{"compound": "CaCu₈Zn₄", "space_group": "#139", "method": "r2SCAN meta-GGA", "real permittivity ε′ at 633 nm": -18, "imaginary part of the dielectric function at 633 nm": 12}
{"compound": "LuY₁₅O₂₄", "space_group": "#5", "method": "r2SCAN meta-GGA", "shear modulus [GPa]": 66.6, "elastic modulus [GPa]": 174, "negative ratio of transverse to axial strain": 0.31, "density [g cm⁻³]": 5.29, "bulk modulus −V(∂P/∂V) [GPa]": 150, "universal anisotropy index A^U": 0.11}
{"compound": "orthorhombic CaSnO₃(010)/tetragonal CuGaS₂(101) interface", "method": "r²SCAN+rVV10 with HSE06 band edges", "barrier height for holes going from CaSnO₃ to CuGaS₂ [eV]": -2.46, "barrier height for electrons going from CuGaS₂ to CaSnO₃ [eV]": -0.432}
{"compound": "TlMoCl₆", "space_group": "#166", "method": "HSE06 hybrid DFT", "theoretical bandgap energy [eV]": 1.04}